At the rev-vdW-DF2 level, Pb3SnS4 [Pmm2] (+1.2% uniaxial strain along [010]) shows a longest center-to-vertex distance in the Sn coordination polyhedron of 3.241 Å and an average Poisson strain of -0.348 %.